rMS-RPBEl run on L21 Fe2MnGa (Fm-3m) (remark: not the ground state) finished: total magnetic moment per atom = 1.42 μ_B/atom
r²SCAN run on Al3Pu(BO3)4 (C2) finished: total magnetic moment per atom = 0.25 μ_B/atom
r²SCAN+U run on Cs2Zn3NpF12 (R-3m) finished: total magnetic moment per atom = 0.17 μ_B/atom
DFT-LDA run on orthorhombic RuCo (Pmma) finished: total magnetic moment per atom = 0.21 μ_B/atom
r²SCAN run on CeAg2In Heusler compound finished: total magnetic moment per atom = 0.26 μ_B/atom
r²SCAN run on orthorhombic LaHfFe2 (Pmm2) (remark: the magnetic order is undecided) finished: total magnetic moment per atom = 0.95 μ_B/atom
r²SCAN run on Os2SnB (Pmmn) finished: total magnetic moment per atom = 0.00 μ_B/atom
r²SCAN run on SrAlRuO6 (P312) finished: total magnetic moment per atom = 0.00 μ_B/atom
r²SCAN+U run on rhombohedral AlVF6 (R-3) finished: total magnetic moment per atom = 0.25 μ_B/atom
r²SCAN run on Sr5O3 (P21/m) finished: total magnetic moment per atom = 0.00 μ_B/atom
r²SCAN run on orthorhombic GdSc3O6 (Pbca) (remark: the magnetic order is undecided) finished: total magnetic moment per atom = 0.00 μ_B/atom
r²SCAN run on monoclinic W3VO8 (Pm), in the Ti3VO8 lattice finished: total magnetic moment per atom = 0.07 μ_B/atom
r²SCAN run on Y9Sb7O24 (R3) finished: total magnetic moment per atom = 0.00 μ_B/atom
r²SCAN+U run on monoclinic VP2O7 (C2/c) finished: total magnetic moment per atom = 0.00 μ_B/atom
r²SCAN run on MgSi2 (P4332) finished: total magnetic moment per atom = 0.00 μ_B/atom
r²SCAN run on orthorhombic Y12Ni5Bi (Immm) finished: total magnetic moment per atom = 0.03 μ_B/atom